* Ni₅PtPd₂ (Cmmm): EAM (force field) unit cell volume 197.6 Å³, number of atoms in the cell 16, volume per atom 12.35 Å³
* ReTa₇Sr₁₂O₃₂ (P1): HSE06 unit cell volume 794.6 Å³, number of atoms in the cell 52
* HgZn₄STe₄ (R3m): MACE-MPA-0 (machine-learned potential) unit cell volume (hexagonal axes) 877.9 Å³, number of formula units Z 3
* CsCl-type IrY: PET-OMAD-S (machine-learned potential) unit cell volume (Z = 1) 38.73 Å³, volume per atom 19.36 Å³